crystal & space group & method & mixing energy relative to BaLaNO and SrLaNO in the R3m structure [meV per atom] \\
\hline
Ba$_2$SrLa$_3$N$_3$O$_3$ & Cm & vdW-DF2 & 5.805 \\